{"formula": "francium thallium bromide (Fr₅TlBr₆)", "sg": "#12", "xc": "r2SCAN+rVV10", "volume of the conventional unit cell (24 atoms) [Å³]": 1134}
{"formula": "intermetallic GdPt", "sg": "#62", "xc": "r²SCAN", "volume of the unit cell (Z = 4) [Å³]": 180.9}